Compound  Space group  Functional  Result
molybdenum  -  revPBE  cell volume V 31.82 Å³; number of atoms in the cell 2
rhombohedral Sn₃Ge₃Pb₄  R3m  PET-OMat-S (machine-learned potential)  cell volume V (hexagonal axes) 1059 Å³; number of formula units Z 3
BaSe2S  Cc  DFT-PBEsol  cell volume V 490.8 Å³; number of atoms in the cell 16
monoclinic Al₂Na₂Te₃S  C2  r2SCAN+rVV10  cell volume V 475.2 Å³; number of atoms in the cell 16; volume per atom 29.70 Å³
cubic lanthanum gallium bromide La₃GaBr₃  Pm3̄m  DFT-PBEsol  cell volume V 220.2 Å³; number of atoms in the cell 7; volume per atom 31.46 Å³
Gd6As2P3Te  C2/m  DFT-HSE06  cell volume V (24 atoms) 605.2 Å³
trigonal yttrium lutetium aluminum oxide YLuAl₂O₆  P3̄m1  DFT-PBE  cell volume V (Z = 1) 117.0 Å³; volume per atom 11.70 Å³
trigonal yttrium scandium sulfide Y₂Sc₄S₉  P3̄c1  DFT-r2SCAN  cell volume V 676.2 Å³; number of formula units Z 2; volume per atom 22.54 Å³